Simulation summary

trigonal MoGaN₂ (P3m1) was studied in PBEsol+DMFT, where its electronic heat capacity coefficient γ equals 6.684 mJ/(mol K²).